Crystal & Space group & Functional & r²SCAN bandgap excluding SOC [eV] \\
\hline
Ga₂CdI₆ & R3 & r2SCAN & 2.09 \\
Ba₂SiSe₄ & Pnma & r2SCAN & 2.65 \\
AlOsFeTa & F-43m & r2SCAN & 0.43 \\
HgZnGeS4 & I-4 & r2SCAN & 1.75 \\
Zn₂CdF₆ & C2/m & r2SCAN & 3.78 \\
PdRa₂O₃ & Immm & r2SCAN & 0.11 \\
TlSbO₃ & P-31c & r2SCAN & 2.77 \\
AgLaSrTe₃ & P2₁/m & r2SCAN & 1.01 \\